Computed values

Q: What does r2SCAN + SOC give for free holes in NiBaC$_2$ [#38] (remark: The undoped crystal's own electrons and holes change the coefficient by 10 μV/K or more up to 10¹⁸ per cm³ at 300 K, up to 10²⁰ at 600 K and up to 10²⁰ at 900 K, and the second set's often at heavier doping and lower temperature too. Those values, of which some even have their sign reversed, hang on the gap, and on giving electrons and holes the same relaxation time. r2SCAN usually makes a gap too narrow. HSE06 gives these bands a gap of 0.77 eV)?
A: The max. power factor/τ (Seebeck magnitude ≥ 100 μV/K, T = 300 K) is 8.9 ×10¹⁰ W/(m K² s).

Q: What does DFT (r2SCAN) give for AuNaS$_4$O$_{14}$ [#14]?
A: The electric field gradient V$_{zz}$ at Na is 0.49 ×10²¹ V/m², the η of the EFG at Na is 0.49, the Na NQCC (absolute value) is 1.23 MHz and the maximum sodium nuclear quadrupole resonance (NQR) frequency is 0.638 MHz.

Q: What does DFT (r2SCAN) give for ordered LiCdSb$_{0.5}$P$_{0.5}$ [#160]?
A: The n-type DOS effective mass is 0.069 mₑ, the effective density of states for electrons at T = 300 K is 4.6e+17 per cm³, the splitting between the lowest and second-lowest conduction bands is 1.63 eV, the hole mass is 0.29 mₑ, the density of states effective mass of holes is 0.73 mₑ and the 300 K effective density of valence-band states N$_V$ is 1.6e+19 per cm³.

Q: What does PET-MAD-S 1.6 (machine-learned potential) give for TiOs2Pb [Fm-3m]?
A: The polycrystalline longitudinal sound velocity is 4.673 km/s, the transverse wave speed c$_T$ in a polycrystalline solid is 2.655 km/s and the Debye characteristic temperature from elastic data is 346.1 K.